compound; system; method; mean transverse strain [%]
ZnO; +1% uniaxial strain along [11-20]; r²SCAN; -0.374